First-principles data

Task: estimate the r2SCAN with HSE06 band edges result for O vacancy in MgS2O7 (space group P-1) (site 2i at 0.22 0.52 0.86, in the growth that favours it most) (remark: From another starting structure this defect rearranged the whole cell, so a lower form exists, its energies are upper limits, and its levels may be wrong).
Answer: formation energy E_f of the defect with charge +2 for a Fermi level at the top of the valence band -1.19 eV, formation energy E_f of the defect with charge +1 for a Fermi level at the top of the valence band -0.44 eV, formation energy E_f of the defect with charge 0 for a Fermi level at the top of the valence band 1.03 eV, formation energy E_f of the defect with charge -1 for a Fermi level at the top of the valence band 6.06 eV and formation energy E_f of the defect with charge -2 for a Fermi level at the top of the valence band 11.96 eV

Task: estimate the r2SCAN+rVV10 with HSE06 band edges result for a vanadium-on-La substitution in AuLaBaTeSe2 (space group Cmcm) (in the growth limit that most favours this defect) (remark: further charges may be stable).
Answer: formation energy E_f of the defect with charge +2 for a Fermi level at the top of the valence band 1.63 eV, formation energy E_f of the defect with charge +1 for a Fermi level at the top of the valence band 1.18 eV, formation energy E_f of the defect with charge 0 for a Fermi level at the top of the valence band 1.20 eV and formation energy E_f of the defect with charge -1 for a Fermi level at the top of the valence band 1.76 eV

Task: estimate the r2SCAN with HSE06 band edges result for an interstitial H atom (H_i) in Zr3La4O12 (space group P1) (in the growth limit that most favours this defect).
Answer: formation energy E_f of the defect with charge +1 for a Fermi level at the top of the valence band -2.41 eV and formation energy E_f of the defect with charge -1 for a Fermi level at the top of the valence band 4.27 eV

Q: What does r2SCAN with HSE06 band edges give for Li on Cd's site in AgCd2GaS4 (space group I-42m) (in the growth that favours it most) (remark: further charges may be stable)?
A: The formation energy E_f of the defect with charge +1 for a Fermi level at the top of the valence band is 1.35 eV, the formation energy E_f of the defect with charge 0 for a Fermi level at the top of the valence band is 0.87 eV and the formation energy E_f of the defect with charge -1 for a Fermi level at the top of the valence band is 1.33 eV.

Q: What does r2SCAN with HSE06 band edges give for interstitial Cr in RbBiCr4O14 (space group P21/c) (in equilibrium with the phases into which the crystal would decompose) (remark: further charges may be stable)?
A: The formation energy E_f of the defect with charge 0 for a Fermi level at the top of the valence band is 4.03 eV.

Q: What does r2SCAN with HSE06 band edges give for Ga on Zn's site in defect chalcopyrite ZnGa2Se4 (space group I-4) (in the growth that favours it most)?
A: The formation energy E_f of the defect with charge +1 for a Fermi level at the top of the valence band is -1.34 eV, the formation energy E_f of the defect with charge 0 for a Fermi level at the top of the valence band is 1.06 eV and the formation energy E_f of the defect with charge -1 for a Fermi level at the top of the valence band is 3.49 eV.

Task: estimate the r2SCAN with HSE06 band edges result for a P-on-Si substitution (PSi) in ordered Ge0.75Si0.25O2 (space group P3221) (in the growth limit that most favours this defect) (remark: further charges may be stable).
Answer: formation energy E_f of the defect with charge +1 for a Fermi level at the top of the valence band -3.77 eV, formation energy E_f of the defect with charge 0 for a Fermi level at the top of the valence band 1.15 eV and formation energy E_f of the defect with charge -1 for a Fermi level at the top of the valence band 7.03 eV

Task: estimate the r2SCAN+rVV10 with HSE06 band edges result for an interstitial Cu atom (Cu_i) in CdI2-type nickel dioxide (chemical potentials set by the host's decomposition products) (remark: further charges may be stable).
Answer: formation energy E_f of the defect with charge +2 for a Fermi level at the top of the valence band -2.28 eV